Simulation summary

Crystal	Space group	System	Theory	900 K Seebeck coefficient when doped to 1e+18 carriers per cubic centimeter [μV/K]	900 K Seebeck coefficient when doped to 1e+19 carriers per cubic centimeter [μV/K]	900 K Seebeck coefficient when doped to 1e+20 carriers per cubic centimeter [μV/K]	900 K Seebeck coefficient when doped to 1e+21 carriers per cubic centimeter [μV/K]
Y2TeO6	P212121	electrons	HSE06 + spin-orbit coupling	-568	-370	-184	-37